Computed values

With HSE12s, we obtain for MnRh6Al5 [#65] a magnetic moment of 4.93 μB per formula unit.
Calculations on Be3I4Br2 [#33] with HSE06+D3 yield a magnetic moment of 0.00 μB per formula unit.
Calculations on Ba2CuO2Br [R-3m] with r2SCAN+rVV10 yield a magnetic moment of 0.00 μB per formula unit.
With DFT-r2SCAN, we obtain for Ba2CaZrH2O4 [#127] a magnetic moment of 0.00 μB per formula unit.
With DFT-PBE, we obtain for ScNbRuFe [#99] a magnetic moment of 0.17 μB per formula unit.
With r2SCAN+U, we obtain for Ag2CrO2(PO4) [#12] a magnetic moment of 1.0 μB per formula unit.
Calculations on ScZr3N [#221] with DFT-r2SCAN yield a magnetic moment of 0.00 μB per formula unit.
With DFT-r2SCAN, we obtain for LaGaAl [#156] a magnetic moment of 0.00 μB per formula unit.
Calculations on LiMoO3 [R3c] with DFT-r2SCAN yield a magnetic moment of 0.00 μB per formula unit.
With DFT-PBEsol, we obtain for HfNb3Co8Al4 [#221] (remark: another spin order may be lower) a magnetic moment of 6.93 μB per formula unit.